When Rb2SiF6 (space group Immm) is calculated with r2SCAN, the volume of the conventional unit cell (Z = 4) is 630.0 Å³. When KAgCr₂O₇ (space group Pnma, No. 62) is calculated with r2SCAN, the volume of the conventional unit cell (44 atoms) is 657.8 Å³ and the volume per atom is 14.95 Å³. We ran r2SCAN on BaMnRuSb₂ (space group P4/nmm, No. 129) and found that its volume of the conventional unit cell (Z = 2) is 265.4 Å³. We ran r2SCAN on mullite-type Bi₂Fe₄O₉ and found that its volume of the conventional unit cell is 406.5 Å³ and its number of formula units Z is 2. When LuGaAl₂S₆ (space group R3m, No. 160) is calculated with LDA, the volume of the conventional unit cell (hexagonal axes) is 604.5 Å³, the number of formula units Z is 3 and the volume per atom is 20.15 Å³. When LiMnP (space group Pnma) is calculated with r²SCAN+rVV10, the volume of the conventional unit cell is 181.0 Å³ and the number of atoms in the cell is 12. We ran PET-OMAD-S (machine-learned potential) on V₂SiGe (space group Pmmm, No. 47) and found that its volume of the conventional unit cell (4 atoms) is 53.13 Å³ and its volume per atom is 13.28 Å³. When NaAsS2 (space group R-3m) is calculated with PET-OMat-S (machine-learned potential), the volume of the conventional unit cell (hexagonal axes, Z = 3) is 246.9 Å³. We ran PBE on ScBiO₃ (space group R3c, No. 161) and found that its volume of the conventional unit cell (hexagonal axes) is 423.5 Å³, its number of formula units Z is 6 and its volume per atom is 14.12 Å³. When Cu₂AgC₃N₃S₃ (space group Cm, No. 8) is calculated with HSE06, the volume of the conventional unit cell (Z = 2) is 471.1 Å³. When AgRh3 (space group Pm-3m) is calculated with PBEsol, the volume of the conventional unit cell (4 atoms) is 56.94 Å³. When Bi₃SbTe₆ (space group Pm, No. 6) is calculated with r²SCAN+D3(BJ), the volume of the conventional unit cell (Z = 1) is 344.8 Å³. When AuCu3-type YIn3 (space group Pm-3m) is calculated with WC, the volume of the conventional unit cell (Z = 1) is 95.71 Å³. When WCu63 (space group Fm-3m) is calculated with r2SCAN, the volume of the conventional unit cell is 2954 Å³ and the number of formula units Z is 4. We ran PET-OMat-S+D3(BJ) (machine-learned potential) on BN (space group F-43m) and found that its volume of the conventional unit cell is 46.82 Å³ and its number of atoms in the cell is 8. We ran r2SCAN on SrCuSF (space group P4/nmm) and found that its volume of the conventional unit cell (Z = 2) is 134.2 Å³. When Li₂BeGeSe₄ (space group I4̄, No. 82) is calculated with vdW-DF3-opt2, the volume of the conventional unit cell (16 atoms) is 341.0 Å³. We ran PET-OMat-S (machine-learned potential) on In₂GaAlP₂As₂ (space group Cm, No. 8) and found that its volume of the conventional unit cell is 799.3 Å³, its number of atoms in the cell is 32 and its volume per atom is 24.98 Å³. When HfTaSb2 (space group P21) is calculated with PBEsol, the volume of the conventional unit cell is 163.1 Å³ and the number of atoms in the cell is 8. When Yb₂CuWO₆ (space group C2/m, No. 12) is calculated with r²SCAN+U, the volume of the conventional unit cell is 247.4 Å³ and the number of atoms in the cell is 20. When Ba₂FePbO₆ (space group Fm3̄m, No. 225) is calculated with PET-OMat-S (machine-learned potential) (remark: not the ground state), the volume of the conventional unit cell is 588.0 Å³ and the number of formula units Z is 4. When BiScCr₂O₆ (space group R3, No. 146) is calculated with r²SCAN+U, the volume of the conventional unit cell (hexagonal axes, Z = 3) is 338.1 Å³. We ran r2SCAN on Sc4Zn2In5 (space group P2/m) and found that its volume of the conventional unit cell (11 atoms) is 234.7 Å³ and its volume per atom is 21.34 Å³. When NaSr₃SbO₆ (space group R3̄c, No. 167) is calculated with r2SCAN, the volume of the conventional unit cell (hexagonal axes, Z = 6) is 959.6 Å³.